When Cu3Co4AuO8 (P-6m2) is calculated with r2SCAN+U, the net moment is 0.00 μB/atom.
We ran r²SCAN on BaEuAg2Te2F2 (P4mm) and found that its net moment is 0.88 μB/atom.
When Sc3Zr5N8 (R-3m) is calculated with r2SCAN+rVV10, the net moment is 0.00 μB/atom.
We ran r²SCAN on Pm3Au5 (P-62m) (remark: 4f moments left out) and found that its net moment is 0.00 μB/atom.
We ran r²SCAN on Li2HfS3 (C2/m) and found that its net moment is 0.00 μB/atom.
We ran r²SCAN on CuBe2BS4 (P-42m) and found that its net moment is 0.00 μB/atom.
When PbIn16Se7S16 (P1) is calculated with HSEsol, the net moment is 0.00 μB/atom.
We ran r²SCAN on Na4LiCe3S8 (R-3m) and found that its net moment is 0.06 μB/atom.
When MnPd2In (Fm-3m) is calculated with WC, the net moment is 1.05 μB/atom.
When Cs2CuCrSe4 (Fddd) is calculated with r2SCAN+rVV10, the net moment is 0.12 μB/atom.
We ran r²SCAN on CoZn (Pmma) and found that its net moment is 0.00 μB/atom.
We ran HSE on NpNi2Ge2 (P4/mmm) (uniaxially strained by +1% along [001]) and found that its net moment is 0.00 μB/atom.
When KPbMnBr6 (P-31c) is calculated with r2SCAN+U+rVV10, the net moment is 0.44 μB/atom.
When Y7CoS5 (Cmcm) is calculated with r²SCAN, the net moment is 0.00 μB/atom.
We ran r²SCAN on Co9InSn2 (P-3m1) (in the Co9AuSn2 lattice) and found that its net moment is 1.13 μB/atom.
When PtGe15Te8Se8 (P1) is calculated with r2SCANh, the net moment is 0.00 μB/atom.
When CoPd3 (I4/mmm) is calculated with r²SCAN, the net moment is 0.73 μB/atom. When CoPd3 (phase not stated) is measured, the saturation moment per atom is 0.85 μB (extrapolated to 0 K and infinite field, magnetic induction).
We ran revTPSS on Ni2Cu (P-3m1) (+0.75% (0001) biaxial strain) and found that its net moment is 0.32 μB/atom.
We ran r2SCAN+U on Ti2O3 (titanium sesquioxide) (Immm) and found that its net moment is 0.00 μB/atom.
When YAu3S3 (Pccm) is calculated with r2SCAN+rVV10, the net moment is 0.00 μB/atom.
When LuCoAl (Pnma) is calculated with GGA-PBEsol, the net moment is 0.00 μB/atom.
When MnBe (Pm-3m) is calculated with r²SCAN, the net moment is 1.39 μB/atom.
When C8H7EuO9S (P-1) is calculated with r2SCAN+rVV10, the net moment is 0.23 μB/atom.
We ran r²SCAN on ScTiRuCo (P4mm) and found that its net moment is 0.09 μB/atom.
We ran r2SCAN+U on CoGeF6 (R-3) and found that its net moment is 0.00 μB/atom.
When zincblende boron phosphide (F-43m) is calculated with HSE, the net moment is 0.00 μB/atom.
When Sc6AlSn2 (P-62m) is calculated with r²SCAN, the net moment is 0.56 μB/atom.
We ran r²SCAN on La6Fe2Au (Immm) and found that its net moment is 0.00 μB/atom.
We ran GGA-PBEsol on MnFe2Pt2Ni5 (P4/mmm) (uniaxially strained by +1% along [100], zero transverse strain) and found that its net moment is 1.19 μB/atom.
When MgNi4O8 (R-3m) is calculated with r2SCAN+U, the net moment is 0.00 μB/atom.
When MoMnIrGe (F-43m) is calculated with rev-vdW-DF2 (remark: doubtful), the net moment is 0.53 μB/atom.
We ran r²SCAN on Mn8C3N (C2/m) and found that its net moment is 1.76 μB/atom.